Simulation summary

| Compound | Space group | Case | Theory | Remark | Result |
|---|---|---|---|---|---|
| Ca2Li3 (111) | Fdd2 | - | RPBE | - | ΔE_ads of undissociated NH3 at the RPBE level -0.63 eV |
| amorphous zirconium zinc oxide (Zr0.72Zn0.28O1.72) | - | - | r2SCAN+rVV10 | a learned potential made the glass | density (d) 5.507 g/cm^3; elastic modulus 125.861 GPa; average cation coordination 5.816; mean bond length 2.095 angstrom; formation energy E_f -3.219 eV per atom |
| MgHfPtGa | F-43m | - | DFT (r2SCAN) | - | minimum hafnium–platinum bond distance d_min 2.82 angstrom; minimum magnesium–gallium bond distance d_min 2.82 angstrom; minimum magnesium–platinum bond distance d_min 2.82 angstrom |
| Te2O5 | P21 | N on O's site, site 2a at 0.03 0.65 0.1 | r2SCAN with HSE06 band edges | - | transition level ε(3+/2+) measured from the VBM 0.68 eV; transition level ε(3+/2+) measured down from the CBM 2.48 eV; transition level ε(0/-) measured from the VBM 1.63 eV; transition level ε(0/-) measured down from the CBM 1.53 eV |
| AgInSe3Zn | Cm | hole transport | r2SCAN + spin-orbit coupling | The undoped crystal's own electrons and holes change the coefficient by 10 μV/K or more up to 10¹⁹ per cm³ at 600 K and up to 10¹⁹ at 900 K, and the second set's often at heavier doping and lower temperature too. Those values, of which some even have their sign reversed, hang on the gap, and on giving electrons and holes the same relaxation time. r2SCAN usually makes a gap too narrow. HSE06 gives these bands a gap of 0.93 eV | Seebeck coefficient (1e+18 cm⁻³ doping, 900 K) -117 uV/K; Seebeck coefficient (1e+19 cm⁻³ doping, 900 K) 220 uV/K; Seebeck coefficient (1e+20 cm⁻³ doping, 900 K) 269 uV/K; Seebeck coefficient (1e+21 cm⁻³ doping, 900 K) 91 uV/K |
| Ca2LaO6Pa | R3 | - | DFT (r2SCAN) | - | energy above the ground-state hull 77 meV/atom; energy of cohesion 6.75 eV per atom; theoretical density 5.78 g/cm^3; ΔH_f (incl. SOC) -3.615 eV per atom |
| CdClS2Sb | Pnma | missing cadmium atom, in the growth that favours it most | r2SCAN with HSE06 band edges | - | formation energy ΔE_f with the Fermi level at the center of the bandgap 0.48 eV |
| LaTiNbGe2 | I-4m2 | - | DFT (r2SCAN) | - | V_zz at the Ge nucleus 9.52 ×10²¹ V/m²; asymmetry parameter of the electric field gradient at Ge 0.09; magnitude of C_Q(Ge) 45.1 MHz; highest-frequency Ge NQR line 7.52 MHz |
| β-aluminum titanate | Cmcm | at 600 K | DFT (r2SCAN) | - | cubic anharmonic force as a percentage of the harmonic force at classical thermal displacements 17; 4ph percentage of the scattering rate of heat-carrying modes 14; percentage of lattice thermal conductivity from wave-like tunnelling 20 |
| amorphous Sn57In20Ga14Zn9 oxide | - | - | r2SCAN+rVV10 | a learned potential made the glass | harmonic c_V at 500 K 0.456 J/g·K; harmonic c_V at 600 K 0.471 J/g·K |
| As2CaF20Xe4 | P2_1 | - | r2SCAN+rVV10 | - | cell volume per atom 17.2 Å3/atom |
| C18H10F3NO6S4 | P-1 | at 1 GPa | rVV10 | - | min. optical phonon freq. at Γ (imag. as negative) 20.80 cm-1 |
| Pm-3m YMg(110) on Pm-3n Mo3Ga(100) | - | - | r2SCAN+rVV10 | - | work of separation 3.00 J m⁻²; shortest interfacial contact distance 2.72 angstrom; contact potential V_c -0.96 eV |
| Ca2OSb2Zn2 | P6_3/mmc | - | DFT (r2SCAN) | - | min. optical phonon freq. at Γ (imag. as negative) 41.21 cm-1 |
| c-boron nitride | - | defect pair of a sulfur substitutional on nitrogen and a carbon substitutional on boron | hybrid DFT (HSE06) | C_B–S_N can rearrange into a lower defect | total magnetisation (charge state +2) 0 Bohr magnetons; total magnetisation (charge state +1) 1 Bohr magnetons |
| Cr8Ru5 (10-11) | R-3m | 7.9 Å film | DFT-PBEsol | - | surface energy σ 3.26 J m⁻² |
| lanthanum pentaborate | P2_1/c | - | DFT (r2SCAN) | - | constant-volume specific heat capacity at 298 K 0.582 J/g·K |
| amorphous Sc2O3 | - | P on Sc's site | hybrid DFT (HSE06) | this method missed its lab check; a learned potential made the glass | standard deviation of the vertical +1 → +2 trap level above the valence band edge, taken over sites 0.40 eV; standard deviation of the vertical +1 → 0 trap level above the valence band edge, taken over sites 0.27 eV; standard deviation of the vertical 0 → +1 trap level above the valence band edge, taken over sites 0.32 eV; standard deviation of the vertical -1 → 0 trap level above the valence band edge, taken over sites 0.45 eV |
| P-6m2 WN(0001) on Pnma SrZnO2(001) | - | - | r2SCAN+rVV10 | - | shortest interfacial contact distance 1.75 angstrom; interface dipole 2.42 eV |
| Y3V2N6 | I4/mmm | - | DFT (r2SCAN) | - | Im ε_inter at ħω = 3 eV 13; Im ε_inter at ħω = 5 eV 6.0 |
| RbF(100) [Fm-3m] on Ba3V2O8(01-12) [R-3m] | - | - | r2SCAN+rVV10 | - | work of separation 0.43 J m⁻²; shortest interfacial contact distance 2.60 angstrom; interface dipole -0.87 eV |
| D019 Fe3Sn | P63/mmc | - | phonons alone in PBEsol, with the spins held in order, at 300 K | - | electron mean free path due to electron-phonon scattering at room temperature 7.7 nm; phonon-limited electrical resistivity at room temperature 21.08 uOhm cm |
| Al2Pd4Sr3 | C2/m | - | DFT (r2SCAN) | - | reflectance at 450 nm 44 %; reflectance at 550 nm 55 %; reflectance at 633 nm 66 %; reflectance at 650 nm 68 % |
| Ag2ZnSiO4 | Pc | -1.5% biaxial strain in the (001) plane | DFT-PBEsol | - | min. optical phonon freq. at Γ (imag. as negative) 38.73 cm-1 |